According to PBE, CsRbAgInBr₆ (space group F4̄3m) (remark: doubtful: it includes the strain energy of another functional's geometry) has an energy of mixing from Cs2AgInBr6 and Rb2AgInBr6 in the Fm-3m structure of 0.380 meV/atom.